* HfZrVSe₆ in P312, trigonal: rev-vdW-DF2 volume of the conventional unit cell (9 atoms) 208.6 Å³
* Ag₃InF₆ in R-3, rhombohedral: r2SCAN+rVV10 conventional cell volume (hexagonal axes) 872.4 Å³, number of atoms in the cell 60, volume per atom 14.54 Å³
* LiPt in P6₃/mmc, hexagonal: r2SCAN cell volume V 54.48 Å³, number of atoms in the cell 4
* BaSrCdAs₂ in Cmc2₁, orthorhombic: PBEsol volume of the unit cell 588.6 Å³, number of atoms in the cell 20, volume per atom 29.43 Å³
* Ti₄Mn₃Rh in P4/mmm, tetragonal: r2SCAN volume of the unit cell 107.3 Å³, number of formula units Z 1
* Mg₂HfRh₄In in P4/mmm, tetragonal: rVV10 volume of the conventional unit cell (8 atoms) 131.2 Å³
* AgSbSe₂ in P3m1, trigonal: LDA conventional cell volume 112.2 Å³, number of formula units Z 1
* Mo₃WS₈ in Pmm2, orthorhombic: PBE+D3(BJ) conventional cell volume 207.7 Å³, number of formula units Z 1
* Ni₃Si in Pm-3m, cubic: GFN1-xTB (tight binding) cell volume 50.40 Å³, number of formula units Z 1
* fresnoite-type K₂V₃O₈: r2SCAN+U unit cell volume (Z = 2) 415.5 Å³, volume per atom 15.98 Å³
* KTaS₃ in R3c, rhombohedral: PBE volume of the conventional unit cell (hexagonal axes) 705.9 Å³, number of formula units Z 6
* YSc₄InN₆ in Amm2, orthorhombic: PBEsol cell volume V (Z = 2) 334.6 Å³
* HgMg₃SeTe₃ in Amm2, orthorhombic: MS0 unit cell volume 511.8 Å³, number of formula units Z 2
* forsterite (Mg2SiO4) in Pnma: revPBE+D3 unit cell volume (28 atoms) 290.4 Å³
* MgPdInSn in P3m1, trigonal: r2SCAN+SOC conventional cell volume 91.72 Å³, number of atoms in the cell 4, volume per atom 22.93 Å³
* CsCeP₄O₁₂ in P2₁, monoclinic: r2SCAN+U conventional cell volume 586.4 Å³, number of formula units Z 2, volume per atom 16.29 Å³
* Ti₆Al₃C₂N in P6₃22, hexagonal: PBEsol conventional cell volume 321.0 Å³, number of atoms in the cell 24
* W₃NiGa₂C in Fd-3m, cubic: r2SCAN volume of the conventional unit cell (Z = 16) 1425 Å³
* alpha-Ti in P63/mmc: r2SCAN cell volume (2 atoms) 34.59 Å³
* Pb3SiC2 in P3m1: LDA unit cell volume 120.1 Å³, number of formula units Z 1
* Zr₂HfC₃ in Immm, orthorhombic: r2SCAN volume of the unit cell (12 atoms) 154.5 Å³
* Ti3Au in P4/mmm: r2SCAN volume of the unit cell 68.06 Å³, number of formula units Z 1, volume per atom 17.02 Å³
* CaHfO₃ in P4/mbm, tetragonal: r2SCAN conventional cell volume 129.6 Å³, number of atoms in the cell 10
* Sn₄GeTe₅ in I4/mmm, tetragonal: PET-OMAD-S (machine-learned potential) unit cell volume 598.0 Å³, number of formula units Z 2, volume per atom 29.90 Å³
* CoSn₄ in Ccce, orthorhombic: r2SCAN unit-cell volume 447.4 Å³, number of formula units Z 4
* Cs4Au2PSb in Amm2: HSEsol conventional cell volume 596.5 Å³, number of formula units Z 2
* Na₂LaNdO₄ in I-4m2, tetragonal: MACE-MPA-0 (machine-learned potential) volume of the conventional unit cell 259.4 Å³, number of atoms in the cell 16
* Y₂InN₃ in C2/c, monoclinic: PBEsol volume of the unit cell (24 atoms) 330.3 Å³
* Ga₅AlP₆ in P3m1, trigonal: r2SCAN conventional cell volume 243.7 Å³, number of formula units Z 1
* NbAsO₅ in P4/nmm, tetragonal: PBE cell volume V (Z = 2) 191.0 Å³
* C₄H₁₀ClF₂N in P2₁/c, monoclinic: r2SCAN+rVV10 volume of the conventional unit cell (Z = 4) 620.6 Å³, volume per atom 8.620 Å³
* YTaN₂ in P6₃/mmc, hexagonal: r2SCAN+rVV10 cell volume V (8 atoms) 95.84 Å³, volume per atom 11.98 Å³